Calculated properties

compound, space group, method, result
Pt2FeNi2Si2, C2/m, PBEsol, cell volume V (Z = 2) 172.1 Å³; volume per atom 12.30 Å³
LiCoGa2, "Fm-3m, #225", PBEsol, unit-cell volume (16 atoms) 197.3 Å³
CaZnIn2, Cmcm, r2SCAN, volume of the unit cell (16 atoms) 377.8 Å³
HfZrN2, "P4/mmm, #123", PBE, unit cell volume 47.80 Å³; number of formula units Z 1